1. Ti2IBr3 (Pmn21): r2SCAN+U+rVV10 E_hull 11 meV/atom, ρ 4.35 g/cm³, ΔHf (incl. SOC) -1.335 eV atom⁻¹
2. SrAl2O4 (Pnma): r²SCAN E_hull 162 meV/atom, cohesive energy 6.07 eV atom⁻¹, ρ 4.80 g/cm³
3. 4H-GeC (P63mc): GW (G0W0@PBEsol) calculated VBM–CBM gap 2.82 eV
4. Cs2Pd3(P2O7)2 (Cmc21): r²SCAN O 2p electron count per atom (filled states) 5.0, occupied O 2p band center relative to the valence band maximum -4.23 eV
5. Rb2LaAcSe4 (P2/m): r2SCAN+rVV10 effective mass of electrons at an angle of 20° to the crystallographic a axis 0.60 m_e, me* along b 0.66 m_e, electron mass 20° off the ab-plane normal 0.72 m_e
6. TlYbF3 (Pm-3m): r²SCAN (remark: 4f levels left out) median photon energy hν for optical transitions 8.446 eV
7. RhPt2Al4 (R-3m): r²SCAN maximum ρλ over the transport axes 42.6 ×10⁻¹⁶ Ω m²
8. Nd2Zn6Ge3 (P-62m): r²SCAN germanium electric field gradient (Vzz) 3.44 ×10²¹ V/m², asymmetry parameter η of the Ge EFG tensor 0.29, modulus of the germanium nuclear quadrupole coupling e²Qq/h 16.3 MHz, highest NQR transition frequency for Ge 2.70 MHz
9. Rb2CoSe2 (Ibam), Mn substituting for Co, 1 in 6: HSE06 (remark: not the ground state) lattice parameter a 7.260 Å, lattice parameter b 13.75 Å, c lattice constant 6.597 Å, average bond length at the dopant site (4 nearest neighbors) 2.574 Å, per-atom volume change ΔV/V0 0.616 %
10. SrGaBrCl2 (P21/m): r2SCAN+rVV10 conduction-band density-of-states effective mass 2.1 m_e, electron effective density of states (Nc) at 300 K 7.9e+19 cm⁻³, energy offset of the second conduction band from the first 0.45 eV, mh* 2.6 m_e, hole DOS effective mass 3.3 m_e, 300 K effective density of valence-band states NV 1.5e+20 cm⁻³
11. LiSi2N3 (Cmc21), calculated at 300 K: r²SCAN percentage ratio of third-order to harmonic forces under classical thermal sampling 11, four-phonon percentage of the total scattering rate of heat-carrying phonons 7, percentage contribution of tunneling to thermal conductivity 1
12. FeNi12Rh5 (Cmmm): r²SCAN maximum ρλ over the transport axes 11.4 ×10⁻¹⁶ Ω m², degree of spin polarization of the current 41 %